DFT results

| Compound | Symmetry | System | Functional | Remark | Result |
|---|---|---|---|---|---|
| BaNaSeF | P4/nmm | - | DFT-PBEsol | - | C13 29.35 GPa; C33 53.31 GPa; C44 24.88 GPa; ν<sub>VRH</sub> 0.275; polycrystalline longitudinal sound velocity 3.872 km/s; transverse acoustic velocity v<sub>T</sub> in polycrystalline form 2.158 km/s |
| MnLi4H6 | Im-3m | - | r²SCAN shifted to the HSE06 gap | - | direct optical absorption coefficient α at λ = 589 nm 0.00 per μm; η<sub>max</sub> of an ideal 0.5 μm thick solar cell (direct transitions only) 1.7 % |
| C<sub>6</sub>H<sub>3</sub>CsN<sub>2</sub>O<sub>6</sub> | P-1 | holes | r²SCAN + SOC | The holes are so heavy that they may hop rather than move in bands, which the calculation assumes | Seebeck coefficient at 300 K and a carrier concentration of 1e+18 cm⁻³ 681 μV K⁻¹; Seebeck coefficient at 300 K and a carrier concentration of 1e+19 cm⁻³ 483 μV K⁻¹; Seebeck coefficient at 300 K and a carrier concentration of 1e+20 cm⁻³ 286 μV K⁻¹; Seebeck coefficient at 300 K and a carrier concentration of 1e+21 cm⁻³ 97 μV K⁻¹ |
| high-temperature clinoenstatite (MgSiO3) | C2/c | (010) surface | DFT (r2SCAN) | - | surface energy γ 1.27 J m⁻² |
| film of YB<sub>12</sub> on AlGaN<sub>2</sub>(0001) | - | - | r²SCAN with HSE06 band edges | this method failed its lab check | Schottky barrier height for electrons 0.59 eV; Schottky barrier height for holes 3.59 eV |
| CaMg<sub>5</sub>Pt<sub>2</sub> | Immm | - | DFT (r2SCAN) | - | platinum 5d occupation number per atom 9.5; centroid of the occupied Pt 5d PDOS (E<sub>F</sub> = 0) -3.37 eV |
| Dy<sub>2</sub>O<sub>2</sub>(CN<sub>2</sub>) | P-3m1 | - | DFT (r2SCAN) | - | energy offset between the first and second valence bands 0.00 eV |
| Dy<sub>2</sub>Co(SO<sub>4</sub>)<sub>2</sub>(TeO<sub>3</sub>)<sub>2</sub> | P-1 | - | r²SCAN+U | - | absolute difference between majority- and minority-spin VBM energies 0.04 eV; energy separation between the spin-up and spin-down conduction band minima 0.37 eV |
| V5Si2As | I4/mcm | - | DFT (r2SCAN) | - | formation energy from the elements -0.57 eV/atom |
| amorphous Zn51Sn49 oxide | - | - | r²SCAN+rVV10 | a learned potential made the glass | Cahill-Pohl minimum thermal conductivity at 300 K 0.99 W m⁻¹ K⁻¹; κ<sub>min</sub> (Cahill-Pohl, high-T limit) 1.1 W m⁻¹ K⁻¹; longitudinal sound speed c<sub>L</sub> 5.40 km/s; shear-wave velocity V<sub>S</sub> 2.74 km/s |
| Ba2VS3F2 | Pnma | - | DFT (r2SCAN) | - | average Bader charge of Ba 1.63 e; average Bader charge of V 1.59 e; average Bader charge of S -1.04 e; average Bader charge of F -0.86 e |
| LaCo<sub>4</sub>Al<sub>3</sub> | R-3m | using the LaPt<sub>4</sub>Al<sub>3</sub> cell parameters | PET-OMat-S (machine-learned potential) | - | lowest optical-branch frequency at the BZ center (negative for an imaginary mode) 49.60 cm^-1 |
| V<sub>3</sub>NiC | P2<sub>1</sub>/m | - | DFT (r2SCAN) | - | Fermi-level DOS projected onto V 3d orbitals (per eV per V atom) 0.96; Fermi-level DOS projected onto Ni 3d orbitals (per eV per Ni atom) 0.61; Fermi-level DOS projected onto C 2p orbitals (per eV per C atom) 0.067 |
| Ag<sub>3</sub>SiSe<sub>4</sub> | I-42m | - | r²SCAN+rVV10 | - | absorptive part of the interband relative permittivity at 3 eV 2.5; absorptive part of the interband relative permittivity at 5 eV 8.8 |
| NaYbSiO<sub>4</sub> | Pnma | - | DFT (r2SCAN) | - | V<sub>zz</sub>(Na) 1.35 ×10²¹ V/m²; EFG asymmetry parameter η at the Na site 0.28; magnitude of the Na quadrupole coupling constant 3.40 MHz; max. NQR freq. (Na) 1.72 MHz; V<sub>zz</sub>(Si) 2.16 ×10²¹ V/m²; EFG asymmetry parameter η at the Si site 0.97 |
| BiMn2SnO6 | P1 | - | r²SCAN+U | - | bismuth 6s occupation number per atom 1.8; occupied Bi 6s band center relative to the valence band maximum -8.71 eV; bismuth 6p occupation number per atom 1.3; occupied Bi 6p band center relative to the valence band maximum -4.55 eV; manganese 3d occupation number per atom 5.0; occupied Mn 3d band center relative to the valence band maximum -3.04 eV |
| Cu3Ge5P6 | I-43m | - | a learned potential, on slabs that it relaxed and DFT didn't | - | weighted surface energy ⟨γ⟩ from the Wulff construction (slabs optimised with an ML potential, not with DFT) 1.15 J m⁻²; area fraction of the dominant facet family in the Wulff shape (MLIP-relaxed slabs, no DFT relaxation) 51 %; equilibrium crystal shape (ECS) flatness (slabs relaxed by ML potential, not DFT) 1; elongation of the Wulff polyhedron based on surface slabs relaxed by a machine-learned force field instead of DFT 1; ECS sphericity from MLFF-relaxed slabs without DFT relaxation 0.98 |
| Ti<sub>3</sub>NiPd<sub>2</sub>Ge<sub>3</sub> | Amm2 | +3% strain applied along the [100] axis | DFT (r2SCAN) | - | lowest optical-branch frequency at the BZ center (negative for an imaginary mode) 82.86 cm^-1 |
| Ba<sub>7</sub>B<sub>4</sub>Se<sub>13</sub> | C2/c | - | r²SCAN+rVV10 | - | E above hull 0.0 meV per atom; E<sub>coh</sub> 4.70 eV/atom; crystallographic density D<sub>x</sub> 4.89 g/cc |
| SrPrCuSe<sub>3</sub> | Pnma | - | hybrid DFT (HSE06) | 4f levels left out | calculated smallest direct gap 1.79 eV |
| Mg3TeSe2 | Cc | electrons | r²SCAN + SOC | - | peak relaxation-time-normalized power factor at 300 K 5.7 ×10¹⁰ W/(m K² s); peak relaxation-time-normalized power factor at 600 K 19 ×10¹⁰ W/(m K² s); peak relaxation-time-normalized power factor at 900 K 34 ×10¹⁰ W/(m K² s) |
| C10H4AgN2S8 | Pnnm, #58 | - | r²SCAN+rVV10 | - | CIELAB lightness L* 44; CIE a* -3; b* value -6; C* 7 |
| Pt<sub>2</sub>Cu<sub>5</sub>Al | Pbam | - | DFT (r2SCAN) | - | ε<sub>1</sub> at 633 nm -11; imaginary permittivity ε″ at 633 nm 15 |
| Mn<sub>4</sub>CoAs<sub>4</sub> | I4/m | - | DFT (r2SCAN) | - | crystallographic density D<sub>x</sub> 6.37 g/cc; E<sub>coh</sub> 3.61 eV/atom; density of states at the Fermi energy 0.21 per eV per atom |